Simulation summary

[r2SCAN with HSE06 band edges] Hf2Pd/H-terminated diamond(001) interface (remark: this method failed its lab check): Schottky barrier to the conduction band = 4.86 eV, Schottky barrier to the valence band = 0.44 eV
[r2SCAN with HSE06 band edges] Sm/GaAs(110) interface (remark: this method failed a lab check: a barrier's change between two contacts on one III–V crystal; this method failed a lab check: a barrier's change between two nitrides or other such compounds on Si or Ge; 4f levels left out): Schottky barrier to the conduction band = 0.66 eV, Schottky barrier to the valence band = 0.57 eV [expt.: Sm on GaAs: Schottky barrier for electrons = 0.75 eV (film, 1e+16 carriers per cm³, MOCVD-grown GaAs, metal deposited in UHV, I-V)]
[r2SCAN+rVV10 with HSE06 band edges] face-centered cubic Au(111) contact on orthorhombic InPO4(011) (remark: this method failed a lab check: a barrier's change between two metals on one substrate): Schottky barrier to the conduction band = 1.83 eV, Schottky barrier to the valence band = 2.70 eV
[r2SCAN+rVV10 with HSE06 band edges] cubic TiW(100) [bcc (100)] contact on cubic BaSnO3(100) (remark: this method failed a lab check: a barrier's change between two metals on one substrate): Schottky barrier to the conduction band = -1.09 eV, Schottky barrier to the valence band = 3.68 eV
[r2SCAN with HSE06 band edges] RuO2/BP(110) interface (remark: this method failed a lab check: a barrier's change between two contacts on one III–V crystal; this method failed a lab check: a barrier's change between two nitrides or other such compounds on Si or Ge): Schottky barrier to the conduction band = 1.42 eV, Schottky barrier to the valence band = 0.53 eV
[r2SCAN with hybrid band edges] a-P0.5Si0.5O1.64N0.41 on a GaN substrate (remark: a learned potential made the glass; this method failed a lab check: barrier for electrons): E_c(P0.5Si0.5O1.64N0.41) - E_c(GaN) = 4.15 eV
[r2SCAN with HSE06 band edges] RhGe/ZnS(001) interface (remark: this method failed a lab check: a barrier's change between two contacts on one III–V crystal; this method failed a lab check: a barrier's change between two nitrides or other such compounds on Si or Ge): Schottky barrier to the conduction band = 1.61 eV, Schottky barrier to the valence band = 1.75 eV
[r2SCAN+rVV10 with HSE06 band edges] Fm-3m Ni(100) on P2/c InTaO4(11-1) (remark: this method failed a lab check: a barrier's change between two metals on one substrate): Schottky barrier to the conduction band = 1.74 eV, Schottky barrier to the valence band = 3.62 eV